First-principles data

Q: What does HSE06 give for CeRePO (#129)?
A: The largest magnitude of the magnetisation integrated over one Ce-centred atomic sphere is 0.89 μB.

Q: What does r²SCAN+rVV10 with HSE06 band edges give for interstitial H in Ba5SnTe6 (C2/m)?
A: The (+/-) defect level above the top of the valence band is 1.12 eV and the (+/-) defect level below the bottom of the conduction band is 1.18 eV.

Task: estimate the r2SCAN result for the (11-20) surface plane of Ca$_{4}$PtO$_{6}$ (#167).
Answer: surface IP 4.0 eV

Q: What does HSE06 give for In$_{4}$Ga$_{2}$As$_{3}$Sb$_{3}$ (#1)?
A: The calculated E$_{LUMO}$ − E$_{HOMO}$ is 0.159 eV.

Q: What does r²SCAN+rVV10 give for amorphous AlSiON (18.6 at.% Al, 18.6 at.% Si, 57.7 at.% O and 5 at.% N) (remark: a learned potential made the glass; this method failed its lab check; its conductivities tend to be low)?
A: The κ$_{AF}$(600 K) is 1.36 W m⁻¹ K⁻¹.

Task: estimate the r²SCAN with HSE06 band edges result for the point defect $\mathrm{S_{i}}$ in ZrOS (#198).
Answer: (2+/0) defect level above the top of the valence band 0.71 eV, (2+/0) defect level below the bottom of the conduction band 2.83 eV, (0/2-) defect level above the top of the valence band 2.90 eV and (0/2-) defect level below the bottom of the conduction band 0.64 eV

Q: What does r²SCAN+U give for GeV$_{2}$O$_{6}$ (#2) (at 300 kelvin)?
A: The median velocity of phonons carrying heat along the best-conducting direction is 3.6 km s⁻¹ and the median heat-carrier lifetime in the most thermally conductive direction is 6.1 ps.

Task: estimate the r²SCAN+U shifted to the HSE06 gap result for MnAsO$_{4}$ (#65).
Answer: optical absorption edge at 1 μm⁻¹ (direct transitions only) 3.61 eV, calculated onset–gap separation (E$_{onset}$ − E$_{gap}$) 0.01 eV, optical absorption edge at 10 μm⁻¹ (direct transitions only) 4.60 eV, 589 nm absorption coefficient due to k-conserving transitions 0.00 per μm and ideal PCE at 0.5 μm absorber thickness (direct transitions only) 0.8 %